r2SCAN meta-GGA gives MgLaYO₄ (I4mm, #107) a unit cell volume of 178.4 Å³ and a number of atoms in the cell of 14.
HSE06 hybrid DFT gives MgHgSe2 (Cm) a unit cell volume of 445.2 Å³ and a number of formula units Z of 4.
GGA-PBEsol predicts that HfSnO4 (P-421m) has a unit cell volume of 148.4 Å³, a number of formula units Z of 2 and a volume per atom of 12.36 Å³.
RPBE predicts that Ti2GeC MAX phase (P63/mmc) has a unit cell volume of 109.8 Å³, a number of atoms in the cell of 8 and a volume per atom of 13.73 Å³.
r2SCAN meta-GGA predicts that LaZrPd₆ (P4/mmm, #123) has a unit cell volume of 137.9 Å³ and a number of formula units Z of 1.
r2SCAN meta-GGA gives BaZn(SeO₃)₂ (P2₁/c, #14) a unit cell volume (Z = 4) of 657.2 Å³.
GGA-PBEsol predicts that WRuIrCo (Pmmm) has a unit cell volume of 52.89 Å³ and a number of atoms in the cell of 4.
GGA-PBEsol gives high-temperature BaGeO₃ a unit cell volume of 334.2 Å³ and a number of atoms in the cell of 20.